DFT results

* AuBe5-type Ni5U: DFT-r2SCAN cell volume V (Z = 4) 301.4 Å³
* IrRu7 (space group Fmm2): DFT-PBEsol cell volume V 428.8 Å³, number of formula units Z 4
* GaAlCa2Sb2O10 (space group C2): DFT-r2SCAN cell volume V 402.9 Å³, number of formula units Z 2, volume per atom 12.59 Å³
* BaSr2BN3 (space group P4/mmm): DFT (LDA) cell volume V (7 atoms) 126.5 Å³
* SnCs2P2Se6 (space group P21/c): PBE0 cell volume V (44 atoms) 1566 Å³
* BiRh4P3S4 (space group R3): DFT-r2SCAN cell volume V (hexagonal axes, 36 atoms) 589.7 Å³, volume per atom 16.38 Å³
* Ba2RhPt3As4 (space group P-4m2): DFT-r2SCAN cell volume V (Z = 1) 209.0 Å³, volume per atom 20.90 Å³
* Ag2S3O10 (space group C2): r²SCAN+rVV10 cell volume V 401.1 Å³, number of formula units Z 2
* GeSiO4 (space group I-4): MACE-MPA-0 (machine-learned potential) cell volume V 195.3 Å³, number of formula units Z 2, volume per atom 16.27 Å³
* Na3CH2Cl3 (space group Cmme): DFT-r2SCAN cell volume V (Z = 12) 1868 Å³, volume per atom 17.30 Å³
* Ga2TeSe (space group P3m1): PBEsol+D3(BJ) cell volume V (8 atoms) 204.3 Å³
* Cs6SbOBr (space group F-43m): r²SCAN+rVV10 cell volume V 1490 Å³, number of atoms in the cell 36
* SnMgSi2O6 (space group R3): HSE06+D3 cell volume V (hexagonal axes, Z = 3) 393.6 Å³
* SnNiCu2 (space group P4/mmm): HISS cell volume V 54.21 Å³, number of formula units Z 1
* Au2MgP (space group Cmcm): DFT-PBEsol cell volume V 286.6 Å³, number of atoms in the cell 16, volume per atom 17.91 Å³
* FePt (space group R-3m): DFT-PBEsol cell volume V (hexagonal axes) 81.53 Å³, number of formula units Z 3